monoclinic barium oxide BaO₂ in P2₁/c
functional: r2SCAN
optical dielectric constant: 3.37
ionic permittivity: 8.08
refractive index n: 1.84
optical birefringence: 0.113
sub-bandgap reflectance: 0.087
electronic contribution to the polarizability: 5.58 Å³ per formula unit
experiment: BaO2 (I4/mmm): refractive index = 1.775 (at 589 nm, middle principal value)

tetragonal indium aluminum arsenide In₂AlAs₃ in I-4m2
functional: r2SCAN and r2SCAN+rVV10
optical dielectric constant: 10.6
ionic permittivity: 2.54
refractive index n: 3.25
optical birefringence: 0.019
sub-bandgap reflectance: 0.280
electronic contribution to the polarizability: 28.5 Å³ per formula unit

trigonal rubidium platinum fluoride Rb₂PtF₆ in P-3m1
functional: r2SCAN0
optical dielectric constant: 2.26
wavenumber of the lowest optical phonon at the Γ point: 75 cm-1
highest zone-centre vibrational frequency including the LO shift: 632 cm-1

double perovskite Sr₂HoRuO₆
functional: HSE06
optical dielectric constant: 4.82
refractive index n: 2.19
optical birefringence: 0.017
sub-bandgap reflectance: 0.140
electronic contribution to the polarizability: 18.2 Å³ per formula unit

tetragonal lutetium aluminum oxide LuAlO₃ in I4/mcm
functional: r2SCAN
remark: has imaginary modes
optical dielectric constant: 4.02
refractive index n: 2.00
optical birefringence: 0.098
sub-bandgap reflectance: 0.112
electronic contribution to the polarizability: 5.87 Å³ per formula unit
highest polar LO phonon frequency: 871 cm-1
experiment: LuAlO3 (Pnma): refractive index = 1.94 (298 K, Ce-activated)

Sr5CaAl2O8F2 in Fmm2
functional: HSE06
optical dielectric constant: 3.10
refractive index n: 1.76
optical birefringence: 0.006
sub-bandgap reflectance: 0.076
electronic contribution to the polarizability: 24.4 Å³ per formula unit

β-MgMoO₄
functional: r2SCAN0
optical dielectric constant: 2.99
wavenumber of the lowest optical phonon at the Γ point: 44 cm-1
highest zone-centre vibrational frequency including the LO shift: 1073 cm-1

BaPt(PO4)2 in C2/m
functional: HSE06
optical dielectric constant: 3.32
refractive index n: 1.82
optical birefringence: 0.087
sub-bandgap reflectance: 0.085
electronic contribution to the polarizability: 16.9 Å³ per formula unit

alpha-Na₂UO₄
functional: r2SCAN
optical dielectric constant: 3.58
ionic permittivity: 6.74
refractive index n: 1.89
optical birefringence: 0.471
sub-bandgap reflectance: 0.095
electronic contribution to the polarizability: 10.7 Å³ per formula unit

orthorhombic Ba₂In₂O₅
functional: HSE06
optical dielectric constant: 3.87
refractive index n: 1.97
optical birefringence: 0.071
sub-bandgap reflectance: 0.106
electronic contribution to the polarizability: 17.9 Å³ per formula unit

cubic Zn₈TeSe₇ in F-43m
functional: HSE06
optical dielectric constant: 6.24
refractive index n: 2.50
optical birefringence: 0.000
sub-bandgap reflectance: 0.183
electronic contribution to the polarizability: 57.0 Å³ per formula unit

orthorhombic silver platinum gold oxide AgPtAuO₄ in Imma
functional: HSE06
optical dielectric constant: 7.62
refractive index n: 2.76
optical birefringence: 0.296
sub-bandgap reflectance: 0.219
electronic contribution to the polarizability: 15.7 Å³ per formula unit

GaSiSe in R-3m
functional: HSE06
optical dielectric constant: 7.70
refractive index n: 2.77
optical birefringence: 0.325
sub-bandgap reflectance: 0.221
electronic contribution to the polarizability: 11.5 Å³ per formula unit

NaN3 in C2/m
functional: r2SCAN
optical dielectric constant: 2.33
ionic permittivity: 2.31
refractive index n: 1.53
optical birefringence: 0.417
sub-bandgap reflectance: 0.044
electronic contribution to the polarizability: 4.11 Å³ per formula unit
experiment: NaN3 (R-3m): electronic permittivity = 2.2, refractive index = 1.52 (along c), size of the birefringence = 0.36 (at 589 nm)

monoclinic zirconium telluride ZrTe₅ in Cm
functional: r2SCAN and r2SCAN+rVV10
optical dielectric constant: 21.6
ionic permittivity: 57.5
refractive index n: 4.64
optical birefringence: 2.611
sub-bandgap reflectance: 0.417
electronic contribution to the polarizability: 40.9 Å³ per formula unit

perovskite BaZrS₃ in Pnma
functional: BLYP
optical dielectric constant: 8.97